Computed values

Within r2SCAN+rVV10, monoclinic U2AgTl2Te6 (C2/m) is found to have an electron band mass of 1.10 m_0.